Task: estimate the GGA-PBE result for cubic Al₄P₃N (P-43m).
Answer: cell volume 142.0 Å³ and number of formula units Z 1

Task: estimate the r²SCAN result for orthorhombic VCoH (Pmma).
Answer: cell volume 51.36 Å³ and number of formula units Z 2

Q: What does r²SCAN give for La3BiN (Pm-3m)?
A: The cell volume (Z = 1) is 133.9 Å³.

Q: What does PBE+D3(BJ) give for CuAu-ordered Ga₀.₅In₀.₅P?
A: The cell volume (4 atoms) is 91.78 Å³.

Q: What does r²SCAN give for tetragonal Sr₂Pd₄Ge₃P (P-4m2)?
A: The cell volume is 195.1 Å³, the number of atoms in the cell is 10 and the volume per atom is 19.51 Å³.

Task: estimate the GGA-PBEsol result for BeO (P42/mnm).
Answer: cell volume 57.27 Å³ and number of formula units Z 4

Q: What does PET-OMAD-S (machine-learned potential) give for orthorhombic HfSnO₄ (Cmmm)?
A: The cell volume (12 atoms) is 147.6 Å³.

Task: estimate the SevenNet-l3i5 (machine-learned potential) result for cubic RhAl₃ (Pm-3m).
Answer: cell volume 58.05 Å³, number of formula units Z 1 and volume per atom 14.51 Å³

Q: What does PET-OMAD-S (machine-learned potential) give for W2Ge3 (C2/m)?
A: The cell volume is 333.9 Å³ and the number of formula units Z is 4.

Task: estimate the PET-OMAD-S+D3(BJ) (machine-learned potential) result for orthorhombic TiPdSi (Pnma).
Answer: cell volume (Z = 4) 167.1 Å³

Task: estimate the r²SCAN+rVV10 result for tetragonal Ta₅Ni₂OsSe₂ (P4mm).
Answer: cell volume (Z = 1) 167.7 Å³

Q: What does r²SCAN give for monoclinic SrAuSi₂ (P2₁/m)?
A: The cell volume is 168.2 Å³ and the number of formula units Z is 2.